Computed values

ordered Cs0.5Rb0.5ScSe2 in C2/m, monoclinic by PBE0 → calculated direct band gap 3.163 eV
NaCl-type barium telluride, [110] axis strained uniaxially by -1.5% by DFT-PBEsol → calculated direct band gap 1.712 eV